Calculated properties

In in place of Ge or Si at the interface of Si0.5Ge0.5 on Si(111), 1.95×10¹⁴ per cm² by HSE (remark: the alloy is an ordered stand-in) -> energy on the substitutional site in the interior of Si relative to the main interface site 0.28 eV, ΔE (substituting for Ge in Si₀.₅Ge₀.₅ atomic layer 2, relative to the main interface site) 0.05 eV, ΔE (substituting for Si in Si₀.₅Ge₀.₅ atomic layer 2, relative to the main interface site) 0.00 eV, energy at the Si site in bulk Si₀.₅Ge₀.₅ relative to the main interface site -0.02 eV